Simulation summary

With r²SCAN+rVV10, we obtain for Pnma Ru4Si3(001) on P63mc AlN(10-10) (remark: this method failed a lab check: work of separation) a work of separation of 2.57 J/m². With r2SCAN meta-GGA, we obtain for SrCaLaSbO₆ (Pc) an electrons per atom (filled shells, Sb 5p) of 1.0, a band centre from the valence band top (filled shells, Sb 5p) of -3.78 eV, an electrons per atom (filled shells, O 2p) of 5.1 and a band centre from the valence band top (filled shells, O 2p) of -1.49 eV. With r2SCAN meta-GGA, we obtain for Y₄Pt₂Ag (R3̄m) a mean interband ε2 from 800 to 2500 nm of 34. Calculations on Mn5CoGe2 (Amm2) with r2SCAN meta-GGA yield a formation energy of -0.14 eV/atom.